We ran r2SCAN+rVV10 on β′-Ni2TiAl and found that its net magnetic moment per formula unit is 0.00 μB.

When BiRu2O7 [I2_12_12_1, No. 24] is calculated with DFT-r2SCAN, the net magnetic moment per formula unit is 0.00 μB.

When L10 FeNi [P4/mmm, No. 123] is calculated with DFT (LDA), the net magnetic moment per formula unit is 3.08 μB.

We ran DFT-PBE on Sc3Re2Ga3 [P6_3/mcm, No. 193] and found that its net magnetic moment per formula unit is 0.00 μB.